hexagonal lanthanum nickel arsenide LaNiAs (space group No. 187)
functional: r2SCAN
band center ε_4s − EF of occupied As states: -11.23 eV
number of electrons in occupied 4p states per As atom: 3.8
band center ε_4p − EF of occupied As states: -3.40 eV